First-principles data

K5Nb(CN)8 (I-4, no. 82) by r²SCAN → Kurtz–Perry effective second-harmonic generation coefficient dKP 0.52 pm/V, largest second-harmonic generation d coefficient for all-parallel polarisations 0.71 pm/V, nonlinear optical Miller delta δM 0.079 pm/V
ScInTe3 (Cmc21, no. 36) by r²SCAN → Kurtz–Perry effective second-harmonic generation coefficient dKP 50.1 pm/V, largest second-harmonic generation d coefficient for all-parallel polarisations 73.5 pm/V, nonlinear optical Miller delta δM 0.077 pm/V
ZrS2 (P63mc) by r²SCAN → Kurtz–Perry effective second-harmonic generation coefficient dKP 3.63 pm/V, largest second-harmonic generation d coefficient for all-parallel polarisations 8.94 pm/V, nonlinear optical Miller delta δM 0.011 pm/V
Al5Sb3Te3 (Pmm2) by r²SCAN → Kurtz–Perry effective second-harmonic generation coefficient dKP 40.5 pm/V, largest second-harmonic generation d coefficient for all-parallel polarisations 59.6 pm/V, nonlinear optical Miller delta δM 0.096 pm/V
Dy3CuGeS7 (P63, no. 173) by r²SCAN → Kurtz–Perry effective second-harmonic generation coefficient dKP 4.32 pm/V, largest second-harmonic generation d coefficient for all-parallel polarisations 5.16 pm/V, nonlinear optical Miller delta δM 0.019 pm/V
PbO (Aem2) by r²SCAN → Kurtz–Perry effective second-harmonic generation coefficient dKP 8.14 pm/V, largest second-harmonic generation d coefficient for all-parallel polarisations 12.0 pm/V, nonlinear optical Miller delta δM 0.043 pm/V
BaAl4O7 (Pmn21, no. 31) by r²SCAN → Kurtz–Perry effective second-harmonic generation coefficient dKP 0.10 pm/V, largest second-harmonic generation d coefficient for all-parallel polarisations 0.15 pm/V
MgBe2S3 (Cc, no. 9) by r²SCAN → Kurtz–Perry effective second-harmonic generation coefficient dKP 1.82 pm/V, largest second-harmonic generation d coefficient for all-parallel polarisations 2.67 pm/V, nonlinear optical Miller delta δM 0.041 pm/V
Sr4BiNTe (I4mm, no. 107) by r²SCAN → Kurtz–Perry effective second-harmonic generation coefficient dKP 16.7 pm/V, largest second-harmonic generation d coefficient for all-parallel polarisations 20.0 pm/V, nonlinear optical Miller delta δM 0.070 pm/V
BaSrSeS (R3m, no. 160) by r²SCAN → Kurtz–Perry effective second-harmonic generation coefficient dKP 0.50 pm/V, largest second-harmonic generation d coefficient for all-parallel polarisations 0.99 pm/V, nonlinear optical Miller delta δM 0.011 pm/V
LaMg2VN4 (Pmn21, no. 31) by r²SCAN → Kurtz–Perry effective second-harmonic generation coefficient dKP 9.85 pm/V, largest second-harmonic generation d coefficient for all-parallel polarisations 14.2 pm/V, nonlinear optical Miller delta δM 0.083 pm/V
CaGeS2 (Pmc21) by r²SCAN → Kurtz–Perry effective second-harmonic generation coefficient dKP 42.7 pm/V, largest second-harmonic generation d coefficient for all-parallel polarisations 71.1 pm/V, nonlinear optical Miller delta δM 0.066 pm/V
Cu2InBSe4 (I-4) by r²SCAN → Kurtz–Perry effective second-harmonic generation coefficient dKP 71.5 pm/V, largest second-harmonic generation d coefficient for all-parallel polarisations 97.7 pm/V, nonlinear optical Miller delta δM 0.124 pm/V
SrPbGeO4 (P212121, no. 19) by r²SCAN → Kurtz–Perry effective second-harmonic generation coefficient dKP 1.33 pm/V, largest second-harmonic generation d coefficient for all-parallel polarisations 1.81 pm/V, nonlinear optical Miller delta δM 0.050 pm/V
anti-Ruddlesden-Popper Sr4Sb2O (I4/mmm) by r2SCAN+rVV10 → Kurtz–Perry effective second-harmonic generation coefficient dKP 0.00 pm/V, largest second-harmonic generation d coefficient for all-parallel polarisations 0.00 pm/V
Pr4NS3Cl3 (P63mc) by r²SCAN → Kurtz–Perry effective second-harmonic generation coefficient dKP 5.90 pm/V, largest second-harmonic generation d coefficient for all-parallel polarisations 14.4 pm/V, nonlinear optical Miller delta δM 0.076 pm/V
AlPO4 (C2, no. 5) by r²SCAN → Kurtz–Perry effective second-harmonic generation coefficient dKP 0.08 pm/V, largest second-harmonic generation d coefficient for all-parallel polarisations 0.12 pm/V, nonlinear optical Miller delta δM 0.077 pm/V
MgSiAsP (I212121, no. 24) by r²SCAN → Kurtz–Perry effective second-harmonic generation coefficient dKP 40.8 pm/V, largest second-harmonic generation d coefficient for all-parallel polarisations 55.8 pm/V, nonlinear optical Miller delta δM 0.110 pm/V
La4As2O4S5 (P1, no. 1) by r²SCAN → Kurtz–Perry effective second-harmonic generation coefficient dKP 8.07 pm/V, largest second-harmonic generation d coefficient for all-parallel polarisations 15.2 pm/V, nonlinear optical Miller delta δM 0.075 pm/V
La2Bi4O9 (C2, no. 5) by r²SCAN → Kurtz–Perry effective second-harmonic generation coefficient dKP 6.65 pm/V, largest second-harmonic generation d coefficient for all-parallel polarisations 12.6 pm/V, nonlinear optical Miller delta δM 0.073 pm/V
Sr2As6O11 (P1, no. 1) by r²SCAN → Kurtz–Perry effective second-harmonic generation coefficient dKP 1.92 pm/V, largest second-harmonic generation d coefficient for all-parallel polarisations 4.05 pm/V, nonlinear optical Miller delta δM 0.100 pm/V